Simulation summary

HSE06 predicts that Ga on La's site in amorphous La2O3 (mean over sites) (remark: this method missed its lab check; a learned potential made the glass; only 1 of 5 sites gave a value) has a vertical defect level above Ev, charge state +1 to 0 of 1.72 eV and a vertical CTL (+1 → 0) depth from the CBM of 3.20 eV.